AgNb$_{14}$O$_{36}$ in Immm by r²SCAN => calculated band gap of the insulating spin channel 2.35 eV
La$_{4}$CuZnRh$_{2}$O$_{12}$ in P$\bar{1}$ by r²SCAN => calculated band gap of the insulating spin channel 2.07 eV
PuCm$_{2}$O$_{6}$ in P$\bar{3}$m1 by r²SCAN+U => calculated band gap of the insulating spin channel 3.29 eV
Rb$_{3}$Na$_{2}$OsO$_{6}$ in C2/m by r²SCAN => calculated band gap of the insulating spin channel 1.72 eV
Ba2CuRhO6 in C2/m by r²SCAN => calculated band gap of the insulating spin channel 2.33 eV
RbEuS$_{2}$ in R$\bar{3}$m by r²SCAN+rVV10 => calculated band gap of the insulating spin channel 3.40 eV
Rb6VP4 in P63mc by r²SCAN+rVV10 => calculated band gap of the insulating spin channel 0.98 eV
LaAg2F6 in C2/m by r²SCAN => calculated band gap of the insulating spin channel 3.34 eV